CsCoNpS3 (Cmcm)
functional: r2SCAN+rVV10
magnitude of e²qQ/h at the Co site: 34.6 MHz
highest Co NQR frequency: 7.33 MHz

SrEu2SbBr3 (P4/mmm)
functional: r2SCAN+rVV10
magnitude of e²qQ/h at the Eu site: 438 MHz
highest Eu NQR frequency: 131 MHz
EFG Vzz (Sb): 0.72 ×10²¹ V/m²
electric field gradient asymmetry η at the antimony nucleus: 0.00
magnitude of e²qQ/h at the Sb site: 9.40 MHz
highest Sb NQR frequency: 2.82 MHz

NaCuCdF6 (P-31c)
functional: r2SCAN meta-GGA
magnitude of e²qQ/h at the Cu site: 2.18 MHz
highest Cu NQR frequency: 1.09 MHz
EFG Vzz (Cd): 7.56 ×10²¹ V/m²
electric field gradient asymmetry η at the cadmium nucleus: 0.00
EFG Vzz (F): 11.2 ×10²¹ V/m²
electric field gradient asymmetry η at the fluorine nucleus: 0.71

Co₃Ru (P6₃/mmc, hexagonal)
functional: r2SCAN meta-GGA
magnitude of e²qQ/h at the Ru site: 9.68 MHz
highest Ru NQR frequency: 2.90 MHz

K₄U₃MoO₁₂ (I4/mmm, tetragonal)
functional: r2SCAN+U
magnitude of e²qQ/h at the Mo site: 1.72 MHz
highest Mo NQR frequency: 0.516 MHz

Ba₂CaBi₂CuF₁₄ (C2/c, monoclinic)
functional: r2SCAN+U
magnitude of e²qQ/h at the Ca site: 2.59 MHz
highest Ca NQR frequency: 0.546 MHz
EFG Vzz (Bi): 14.0 ×10²¹ V/m²
electric field gradient asymmetry η at the bismuth nucleus: 0.57
magnitude of e²qQ/h at the Bi site: 143 MHz
highest Bi NQR frequency: 23.1 MHz

RbSe₃S (P-1, triclinic)
functional: r2SCAN+rVV10
magnitude of e²qQ/h at the S site: 32.7 MHz
highest S NQR frequency: 18.0 MHz

EuPdIn₂ (Cmcm, orthorhombic)
functional: r2SCAN meta-GGA
magnitude of e²qQ/h at the Pd site: 127 MHz
highest Pd NQR frequency: 37.0 MHz
EFG Vzz (In): 7.68 ×10²¹ V/m²
electric field gradient asymmetry η at the indium nucleus: 0.41
magnitude of e²qQ/h at the In site: 143 MHz
highest In NQR frequency: 23.6 MHz

KCuTiTeSe₂ (Cmcm, orthorhombic)
functional: r2SCAN+rVV10
magnitude of e²qQ/h at the Cu site: 8.27 MHz
highest Cu NQR frequency: 4.66 MHz
EFG Vzz (Ti): 2.44 ×10²¹ V/m²
electric field gradient asymmetry η at the titanium nucleus: 0.56
magnitude of e²qQ/h at the Ti site: 14.6 MHz
highest Ti NQR frequency: 3.02 MHz

SrCaLa2Pt (P4/mmm)
functional: r2SCAN meta-GGA
magnitude of e²qQ/h at the Ca site: 6.12 MHz
highest Ca NQR frequency: 1.31 MHz
EFG Vzz (La): -8.51 ×10²¹ V/m²
magnitude of e²qQ/h at the La site: 42.4 MHz
highest La NQR frequency: 9.00 MHz

Fr₂GaAlSe₄ (C2, monoclinic)
functional: r2SCAN+rVV10
magnitude of e²qQ/h at the Al site: 0.925 MHz
highest Al NQR frequency: 0.275 MHz

B₂AsP (P-4m2, tetragonal)
functional: r2SCAN meta-GGA
magnitude of e²qQ/h at the As site: 1.80 MHz
highest As NQR frequency: 0.902 MHz
EFG Vzz (P): -0.03 ×10²¹ V/m²
electric field gradient asymmetry η at the phosphorus nucleus: 0.00

Ba3TaP3O (Pnma)
functional: r2SCAN+rVV10
magnitude of e²qQ/h at the O site: 0.195 MHz
highest O NQR frequency: 0.052 MHz

K₂Li₂PdO₄ (C2/m, monoclinic)
functional: r2SCAN meta-GGA
magnitude of e²qQ/h at the Li site: 0.201 MHz
highest Li NQR frequency: 0.101 MHz

Ba₂PtGaN (P2₁/m, monoclinic)
functional: r2SCAN+rVV10
magnitude of e²qQ/h at the N site: 0.603 MHz
highest N NQR frequency: 0.602 MHz

LaIrGeO (P4/nmm)
functional: r2SCAN meta-GGA
magnitude of e²qQ/h at the Ge site: 15.9 MHz
highest Ge NQR frequency: 2.65 MHz
EFG Vzz (O): 0.52 ×10²¹ V/m²
electric field gradient asymmetry η at the oxygen nucleus: 0.00
magnitude of e²qQ/h at the O site: 0.322 MHz
highest O NQR frequency: 0.097 MHz

KCuMoCl₆ (C2/c, monoclinic)
functional: r2SCAN+U+rVV10
magnitude of e²qQ/h at the Cu site: 92.9 MHz
highest Cu NQR frequency: 46.5 MHz
EFG Vzz (Mo): 2.83 ×10²¹ V/m²
electric field gradient asymmetry η at the molybdenum nucleus: 0.08
magnitude of e²qQ/h at the Mo site: 1.51 MHz
highest Mo NQR frequency: 0.451 MHz

Nb3Mo3Si2 (R32)
functional: r2SCAN meta-GGA
magnitude of e²qQ/h at the Mo site: 5.57 MHz
highest Mo NQR frequency: 1.67 MHz
EFG Vzz (Si): 0.04 ×10²¹ V/m²
electric field gradient asymmetry η at the silicon nucleus: 0.00

Pt₅Cu₂Ga (Pbam, orthorhombic)
functional: r2SCAN meta-GGA
magnitude of e²qQ/h at the Ga site: 18.6 MHz
highest Ga NQR frequency: 10.1 MHz

MgZn₆Ga₂ (Immm, orthorhombic)
functional: r2SCAN meta-GGA
magnitude of e²qQ/h at the Ga site: 15.9 MHz
highest Ga NQR frequency: 9.04 MHz

Sr₂Pd₃Ga₄Al (P-4m2, tetragonal)
functional: r2SCAN meta-GGA
magnitude of e²qQ/h at the Al site: 3.42 MHz
highest Al NQR frequency: 1.03 MHz

Sm₂MnTiO₆ (P2₁/c, monoclinic)
functional: r2SCAN+U
magnitude of e²qQ/h at the Ti site: 7.94 MHz
highest Ti NQR frequency: 1.59 MHz

NaLi₂VS₄ (I-42m, tetragonal)
functional: r2SCAN meta-GGA
magnitude of e²qQ/h at the Li site: 0.062 MHz
highest Li NQR frequency: 0.031 MHz
EFG Vzz (V): -0.27 ×10²¹ V/m²
electric field gradient asymmetry η at the vanadium nucleus: 0.00
magnitude of e²qQ/h at the V site: 0.336 MHz
highest V NQR frequency: 0.072 MHz

CrHfN₂ (R-3m, rhombohedral)
functional: r2SCAN meta-GGA
magnitude of e²qQ/h at the Hf site: 299 MHz
highest Hf NQR frequency: 64.2 MHz
EFG Vzz (N): -0.17 ×10²¹ V/m²
electric field gradient asymmetry η at the nitrogen nucleus: 0.00
magnitude of e²qQ/h at the N site: 0.085 MHz
highest N NQR frequency: 0.064 MHz